compound	symmetry	method	volume of the unit cell [Å³]	number of atoms in the cell
Fe2In	P-3m1	DFT-HSE06	45.91	3